Simulation summary

Calculations on interstitial O in ZrO2 in P42/nmc with HSE06 yield an E(2+/0) - E_VBM of 1.64 eV, an E_CBM - E(2+/0) of 4.08 eV, an E(0/2−) - E_VBM of 2.48 eV and an E_CBM - E(0/2−) of 3.23 eV.
With HSE06, we obtain for Sn vacancy in Au3SnP7 in P21/m an E(0/−) - E_VBM of 0.02 eV, an E_CBM - E(0/−) of 0.46 eV, an E(−/2−) - E_VBM of 0.07 eV and an E_CBM - E(−/2−) of 0.41 eV.
Calculations on Sn on Mg's site in MgBeSn2P4 in I-4 with r2SCAN with HSE06 band edges (remark: further charges may be stable) yield an E(2+/+) - E_VBM of 1.48 eV, an E_CBM - E(2+/+) of 0.40 eV, an E(+/0) - E_VBM of 1.68 eV and an E_CBM - E(+/0) of 0.20 eV.
Calculations on B on Si's site in moganite (SiO2) in C2/c (site 8f at 0.17 0.25 0.15) with r2SCAN with HSE06 band edges (remark: further charges may be stable) yield an E(0/−) - E_VBM of 2.92 eV and an E_CBM - E(0/−) of 4.85 eV.
With r2SCAN with HSE06 band edges, we obtain for a Ge-on-Mg antisite defect (Ge_Mg) in MgGe2O5 in P-1 (remark: further charges may be stable) an E(2+/0) - E_VBM of 3.28 eV and an E_CBM - E(2+/0) of 1.38 eV.
Calculations on Ga incorporated on the In sublattice (Ga_In) in bixbyite indium(III) oxide with HSE06 yield an E(+/0) - E_VBM of 0.24 eV and an E_CBM - E(+/0) of 2.36 eV.
Calculations on Be incorporated on the B sublattice (Be_B) in zincblende boron nitride with DD-RSH-CAM (remark: further charges may be stable) yield an E(0/−) - E_VBM of 0.67 eV and an E_CBM - E(0/−) of 5.89 eV. Experimentally, BN (cubic, F-43m) has a defect level above the valence band of 0.23 eV (single crystal, for Be, 298 to 873 K, acceptor, activation energy from resistance slope, resistance vs temperature). Experimentally, BN (zinc blende, F-43m) has a defect level above the valence band of 0.3 eV (for Be, acceptor, activation energy, electrical measurements).
Calculations on a Zn-on-Ba antisite defect (Zn_Ba) in Ba2ZnN2 in I4/mmm with r2SCAN with HSE06 band edges yield an E(2+/0) - E_VBM of 0.15 eV and an E_CBM - E(2+/0) of 1.13 eV.
With HSE06, we obtain for O vacancy in MgBeO2 in Pna21 (site 4a at 0.11 0.15 0.43) (remark: further charges may be stable) an E(2+/+) - E_VBM of 3.24 eV, an E_CBM - E(2+/+) of 3.31 eV, an E(+/0) - E_VBM of 4.02 eV and an E_CBM - E(+/0) of 2.53 eV.
Calculations on N on In's site in InAlN2 in I-42d with HSE06 yield an E(2+/+) - E_VBM of 0.53 eV, an E_CBM - E(2+/+) of 2.01 eV, an E(+/0) - E_VBM of 1.29 eV, an E_CBM - E(+/0) of 1.24 eV, an E(0/−) - E_VBM of 2.20 eV and an E_CBM - E(0/−) of 0.34 eV.
With HSE06, we obtain for a vacancy of N next to a vacancy of Si in beta-Si3N4 in P63/m an E(2+/+) - E_VBM of 0.38 eV, an E_CBM - E(2+/+) of 5.40 eV, an E(+/0) - E_VBM of 0.99 eV, an E_CBM - E(+/0) of 4.79 eV, an E(0/−) - E_VBM of 1.31 eV and an E_CBM - E(0/−) of 4.46 eV.
With HSE06, we obtain for Ge incorporated on the Sb sublattice (Ge_Sb) in half-Heusler ScNiSb an E(0/−) - E_VBM of 0.02 eV and an E_CBM - E(0/−) of 0.37 eV.
Calculations on W on Hf's site next to interstitial O in monoclinic HfO2 in P21/c with PBE0 (remark: W_Hf–O_i(+2) is lower with its parts further apart) yield an E(2+/0) - E_VBM of 2.12 eV.
Calculations on In on Cd's site in Cd2GeSiAs4 in I-4 (site 2a at 0 0 0) with HSE06 yield an E(+/0) - E_VBM of 1.01 eV and an E_CBM - E(+/0) of 0.00 eV.
With HSE06, we obtain for Fe on Ta's site in amorphous Ta2O5 (mean over sites) (remark: this method failed its lab check; a learned potential made the glass; the carrier often lies away from the defect) an E(3−/4−) - E_VBM of 4.82 eV and an E_CBM - E(3−/4−) of 0.06 eV.
Calculations on Ni on Mg's site in AgMgVO4 in Pnma with r2SCAN with HSE06 band edges yield an E(+/0) - E_VBM of 0.65 eV, an E_CBM - E(+/0) of 3.17 eV and an E(0/−) - E_VBM of 3.09 eV.
Calculations on N on Al's site in AlN in F-43m with r2SCAN with HSE06 band edges yield an E(2+/+) - E_VBM of 1.43 eV, an E_CBM - E(2+/+) of 3.12 eV, an E(+/0) - E_VBM of 2.40 eV, an E_CBM - E(+/0) of 2.15 eV, an E(0/−) - E_VBM of 3.08 eV and an E_CBM - E(0/−) of 1.48 eV.
Calculations on an In–vacancy defect pair (In_Ga–V_Ga) in wurtzite gallium nitride in P6_3mc with r²SCAN (remark: In_Ga–v_Ga can rearrange into a lower defect) yield an E(0/−) - E_VBM of 0.90 eV, an E(−/2−) - E_VBM of 1.38 eV and an E(2−/3−) - E_VBM of 1.77 eV.
Calculations on a N vacancy (V_N) in magnesium tin nitride (MgSnN2) in I-42d with r2SCAN with HSE06 band edges yield an E(2+/+) - E_VBM of 0.25 eV, an E_CBM - E(2+/+) of 1.92 eV, an E(+/0) - E_VBM of 2.15 eV and an E_CBM - E(+/0) of 0.03 eV.
Calculations on I on O's site in K3OI in Pm-3m with r2SCAN+rVV10 with HSE06 band edges (remark: further charges may be stable) yield an E(+/0) - E_VBM of 2.30 eV and an E_CBM - E(+/0) of 0.08 eV.
With r2SCAN+rVV10 with HSE06 band edges, we obtain for Mg incorporated on the Li sublattice (Mg_Li) in LiBaAs in P-6m2 an E(+/0) - E_VBM of 0.95 eV and an E_CBM - E(+/0) of 0.27 eV.
With DD-RSH-CAM, we obtain for Cd incorporated on the Ag sublattice (Cd_Ag) in low-temperature Ag7PS6 argyrodite (12b site (0.02, 0.35, 0.32)) an E(+/0) - E_VBM of 2.26 eV and an E_CBM - E(+/0) of 0.01 eV.
With DD-RSH-CAM, we obtain for Cr incorporated on the Sc sublattice (Cr_Sc) in Ba2ScO3F in I4mm an E(2+/+) - E_VBM of 1.01 eV, an E_CBM - E(2+/+) of 5.49 eV, an E(+/0) - E_VBM of 1.90 eV, an E_CBM - E(+/0) of 4.60 eV, an E(0/−) - E_VBM of 4.99 eV and an E_CBM - E(0/−) of 1.52 eV.
Calculations on a Mg interstitial (Mg_i) in magnesium sulfate (MgSO4) in Cmcm with r2SCAN with HSE06 band edges (remark: further charges may be stable) yield an E(2+/0) - E_VBM of 4.73 eV and an E_CBM - E(2+/0) of 3.06 eV.
Calculations on a Zn-on-Cu antisite defect (Zn_Cu) in kesterite CZTSe in I-4 (at (0, 0, 0), Wyckoff 2a) with r2SCAN with HSE06 band edges yield an E(+/0) - E_VBM of 0.77 eV and an E_CBM - E(+/0) of 0.01 eV.
Calculations on W incorporated on the Sb sublattice (W_Sb) in Sr3Al3Ge2SbO14 in P321 with r2SCAN with HSE06 band edges yield an E(0/−) - E_VBM of 5.09 eV.
Calculations on interstitial H in Mg3Nb2O8 in Cmce with HSE06 yield an E(+/−) - E_VBM of 4.60 eV and an E_CBM - E(+/−) of 1.51 eV.
Calculations on P on S's site in SnS2 in Fd-3m with HSE06 (remark: further charges may be stable) yield an E(3+/−) - E_VBM of 1.17 eV and an E_CBM - E(3+/−) of 0.90 eV.
With HSE06, we obtain for a C interstitial (C_i) in 8H-silicon carbide an E(2+/+) - E_VBM of 1.00 eV and an E_CBM - E(2+/+) of 1.66 eV.
Calculations on O incorporated on the Cl sublattice (O_Cl) in Cd2AsCl2 in P2_1/c (4e Wyckoff site, (x, y, z) = (0.42, 0.2, 0.92)) with r2SCAN+rVV10 with HSE06 band edges yield an E(0/−) - E_VBM of 0.03 eV and an E_CBM - E(0/−) of 1.88 eV.
With r2SCAN with HSE06 band edges, we obtain for a Ge interstitial (Ge_i) in germanium nitride (Ge3N4) in P31c an E(2+/+) - E_VBM of 2.76 eV, an E_CBM - E(2+/+) of 1.03 eV, an E(+/0) - E_VBM of 3.10 eV, an E_CBM - E(+/0) of 0.70 eV, an E(0/2−) - E_VBM of 3.51 eV and an E_CBM - E(0/2−) of 0.29 eV.
With HSE06, we obtain for Mg on Ga's site in Sr3GaN3 in P63/m an E(3+/0) - E_VBM of 0.45 eV, an E_CBM - E(3+/0) of 0.98 eV, an E(0/−) - E_VBM of 0.56 eV and an E_CBM - E(0/−) of 0.86 eV.